{"compound": "Ag₅Pt₃", "space_group": "Cmmm, no. 65", "method": "r2SCAN meta-GGA", "unit-cell volume [Å³]": 263.0, "number of formula units Z": 2}
{"compound": "N₂TaZn", "space_group": "I4₁/amd, no. 141", "method": "GGA-PBEsol", "unit cell volume (Z = 4) [Å³]": 163.1}
{"compound": "N₅Ta₃", "space_group": "Cmcm, no. 63", "method": "PET-OMat-S (machine-learned potential)", "volume of the conventional unit cell [Å³]": 416.5, "number of atoms in the cell": 32, "volume per atom [Å³]": 13.02}
{"compound": "Rh₆VW", "space_group": "P4/mmm, no. 123", "method": "PET-MAD-S 1.6 (machine-learned potential)", "unit-cell volume [Å³]": 110.1, "number of formula units Z": 1, "volume per atom [Å³]": 13.77}
{"compound": "Al₂GaInLa", "space_group": "Cmcm, no. 63", "method": "HSE12s", "unit cell volume [Å³]": 448.9, "number of atoms in the cell": 20}
{"compound": "Au2PbP2", "space_group": "Cmcm", "method": "DFT-LDA", "unit-cell volume [Å³]": 404.5, "number of atoms in the cell": 20, "volume per atom [Å³]": 20.23}
{"compound": "Li₆OTe₂", "space_group": "P3̄m1, no. 164", "method": "r2SCAN+D3(BJ)-ATM", "unit cell volume [Å³]": 144.5, "number of atoms in the cell": 9, "volume per atom [Å³]": 16.05}
{"compound": "Nb2Cd3Sb4", "space_group": "P-43m", "method": "MACE-MPA-0 (machine-learned potential)", "unit-cell volume (Z = 1) [Å³]": 270.8}